We ran MS2 on In3Pd2 (P-3m1) and found that its volume of the conventional unit cell is 98.13 Å³, its number of atoms in the cell is 5 and its volume per atom is 19.63 Å³. We ran DFT (PBEsol) on ZnTe (F-43m) and found that its volume of the conventional unit cell (Z = 4) is 223.4 Å³ and its volume per atom is 27.93 Å³.